First-principles data

Formula & Space group & System & Method & Lattice thermal conductivity along c at 300 K by the Boltzmann equation in r2SCAN [W/(m K)] & experiment \\
\hline
2H-SiC & P63mc & temperature: 300 & r2SCAN & 425.43 & SiC (4H, P63mc): thermal conductivity = 345 W/(m K) (single crystal, along c, 300 K, semi-insulating) \\
Zn5In2S8 & P2 & temperature: 300 & r2SCAN & 9.17 & - \\
ordered SnSe$_{0.5}$S$_{0.5}$ & P2$_1$/c & temperature: 300 & r2SCAN+rVV10 & 1.09 & - \\
GaSi$_2$PO$_2$N$_4$ & P1 & temperature: 300 & r2SCAN & 45.35 & - \\
Sn$_2$Tl$_2$S$_5$ & C2/c & temperature: 300 & r2SCAN+rVV10 & 0.87 & - \\
ZnAgLaTeO$_6$ & P2$_1$ & temperature: 300 & r2SCAN & 1.47 & - \\
In$_3$O$_3$N & R3m & temperature: 300 & r2SCAN & 4.06 & - \\
TaAu$_2$CuTe$_4$ & P-42m & temperature: 300 & r2SCAN & 2.33 & - \\
Cs2Hg2ZnSnSb4 & C222 & temperature: 300 & r2SCAN & 0.36 & - \\
ZrMgN$_2$ & P3m1 & temperature: 300 & r2SCAN & 17.72 & - \\
TaSnInO$_6$ & P312 & temperature: 300 & r2SCAN & 18.05 & - \\
Ga$_2$Mg$_3$SiO$_8$ & P4$_3$32 & temperature: 300 & r2SCAN & 29.48 & - \\